Simulation summary

| Compound | Symmetry | Theory | Result |
|---|---|---|---|
| CaPt3B | P4mm | PET-OMat-S (machine-learned potential) | unit cell volume (5 atoms) 80.37 Å³ |
| thortveitite (Sc2Si2O7) | C2/m | LDA | unit cell volume 244.7 Å³; number of atoms in the cell 22 |